Computed values

| Crystal | Symmetry | Theory | Remark | Result |
|---|---|---|---|---|
| CaPtO3 | Cmcm | the Bethe-Salpeter equation for an X-ray absorption spectrum (on r2SCAN's bands) | at one of O's 2 sites | Bethe–Salpeter O 1s photoabsorption cross section at the lowest-energy peak 3.26 Mb |
| Ba2PdHfO6 | Fm-3m | r2SCAN | - | calculated electronic band gap 1.5 eV |
| TiNb2C2 | C2/c | r2SCAN | - | bulk modulus B_0 211 GPa |
| L21 Fe2ZrSi | - | r2SCAN | - | electron band mass 1.70 m₀ |
| Y3Pt3Ga8 | C2/m | r2SCAN | - | plasma frequency 3.28 eV; root-mean-square Fermi velocity 4.94 ×10⁵ m/s; resistivity–mean free path product (ρλ) 24.4 ×10⁻¹⁶ Ω m²; lowest plasma frequency ω_p 2.33 eV; ω_p,max 4.41 eV; product of bulk resistivity and mean free path (ρ_0λ) along the optimal axis 14.2 ×10⁻¹⁶ Ω m² |
| Sc4Bi3Te | Cmmm | r2SCAN+rVV10 | - | net magnetization 0.0 μB per atom |
| Rb3ScSb2Se6 | C2/m | r2SCAN+rVV10 | - | volume 29 A^3/atom |
| SrCaSb2As2 | Pm | r2SCAN+rVV10 | - | plasma frequency 3.00 eV; root-mean-square Fermi velocity 5.80 ×10⁵ m/s; resistivity–mean free path product (ρλ) 34.4 ×10⁻¹⁶ Ω m²; lowest plasma frequency ω_p 1.35 eV; ω_p,max 4.09 eV; product of bulk resistivity and mean free path (ρ_0λ) along the optimal axis 20.9 ×10⁻¹⁶ Ω m² |
| CdHg3S3Se | R3m | SevenNet-0 (machine-learned potential) | - | wavenumber of the lowest-lying optical phonon at the Brillouin zone centre (negative if imaginary) 18.87 cm⁻¹ |
| PdAg4Sn | C2/m | PBEsol | - | wavenumber of the lowest-lying optical phonon at the Brillouin zone centre (negative if imaginary) 75.76 cm⁻¹ |
| Pt6SbAsTe2 | P-6m2 | r2SCAN+D4 | - | formation energy -0.2 eV/atom |
| Na2AuNpO6 | C2/m | r2SCAN | - | formation energy -1.9 eV/atom |